DFT results

PBEsol, under hydrostatic pressure run on Pr2Fe3Co6Si9 [I4/mmm] finished: bulk modulus under hydrostatic pressure = 178 GPa